Ga2AlAs3 in I-4m2, #119 was studied in r2SCAN+rVV10, where its conventional cell volume (Z = 2) equals 271.0 Å³.

Ni3Mn4ThO12 in Im-3, #204 was studied in r2SCAN meta-GGA, where its unit cell volume (Z = 2) equals 397.2 Å³.

Ca3AuN in Pm-3m, #221 was studied in PET-MAD-S 1.6 (machine-learned potential), where its unit cell volume (Z = 1) equals 110.8 Å³.

In2AlNP2 in I-4m2, #119 was studied in PET-OMAD-S (machine-learned potential), where its volume of the conventional unit cell (Z = 2) equals 241.7 Å³ and its volume per atom equals 20.14 Å³.